DFT results

[r2SCAN+rVV10] LaRbGe2Cl8 in P-1: volume of the conventional unit cell = 371.5 Å³, number of atoms in the cell = 12, volume per atom = 30.96 Å³
[r2SCAN+D3(BJ)-ATM] WTiO4 in P-6m2: volume of the conventional unit cell (Z = 1) = 68.32 Å³, volume per atom = 11.39 Å³
[rSCAN] zirconium nitride fluoride in F-43m: volume of the conventional unit cell (12 atoms) = 138.5 Å³
[OFR2] alpha-molybdenum disilicide: volume of the conventional unit cell (6 atoms) = 79.86 Å³
[DFT-HSE06] dihafnium sulfide in P63/mmc: volume of the conventional unit cell = 116.3 Å³, number of formula units Z = 2, volume per atom = 19.38 Å³
[DFT-r2SCAN] Zr2MgO5 in Cmcm: volume of the conventional unit cell = 431.4 Å³, number of atoms in the cell = 32
[DFT-r2SCAN] CaAu2In4 in Cmmm: volume of the conventional unit cell (14 atoms) = 338.2 Å³, volume per atom = 24.16 Å³
[DFT-HSE06] Na3SbS2Se2 in Fmm2: volume of the conventional unit cell = 813.6 Å³, number of atoms in the cell = 32
[OFR2] AgRa2ReS2O4 in I4/mmm: volume of the conventional unit cell (Z = 2) = 387.9 Å³
[MS-B86bl] Bi3CuAg8 in P3m1: volume of the conventional unit cell = 249.5 Å³, number of formula units Z = 1, volume per atom = 20.79 Å³
[DFT-PBEsol] Fe3CoMn2 in C2/m (remark: doubtful): volume of the conventional unit cell = 124.2 Å³, number of formula units Z = 2
[DFT (LDA)] PtLuGe3 in I4mm: volume of the conventional unit cell = 183.8 Å³, number of formula units Z = 2
[DFT-HSE06] USi3 in Pm-3m: volume of the conventional unit cell (Z = 1) = 63.45 Å³
[DFT-PBE] Mg6Tb in R-3m: volume of the conventional unit cell (hexagonal axes) = 1008 Å³, number of formula units Z = 6
[r2SCAN+rVV10] CsFeBr4 in P-1: volume of the conventional unit cell (12 atoms) = 413.5 Å³
[PET-OMat-S (machine-learned potential)] Cd2ZnSe3 in I-4m2: volume of the conventional unit cell (12 atoms) = 332.3 Å³, volume per atom = 27.69 Å³
[DFT-r2SCAN] Sr2Ac2Fe4O11 in P4/mmm: volume of the conventional unit cell (19 atoms) = 246.2 Å³, volume per atom = 12.96 Å³
[PET-OMat-S (machine-learned potential)] GaCo3Mn2 in Cmmm: volume of the conventional unit cell = 139.1 Å³, number of atoms in the cell = 12
[DFT-r2SCAN] iron diselenide in Pa-3: volume of the conventional unit cell (Z = 4) = 192.1 Å³
[DFT-r2SCAN] Cu3Ge in I4/mmm: volume of the conventional unit cell (8 atoms) = 98.96 Å³, volume per atom = 12.37 Å³
[DFT-r2SCAN] Ti3Fe3As2P in P-6: volume of the conventional unit cell = 116.1 Å³, number of atoms in the cell = 9
[SevenNet-l3i5 (machine-learned potential)] SnSi3O8 in P3m1: volume of the conventional unit cell = 237.2 Å³, number of atoms in the cell = 12, volume per atom = 19.77 Å³
[r2SCAN0] chalcopyrite silver gallium telluride: volume of the conventional unit cell (Z = 4) = 485.2 Å³
[DFT-r2SCAN] AlZn3AgTeS4 in P1: volume of the conventional unit cell (Z = 1) = 219.1 Å³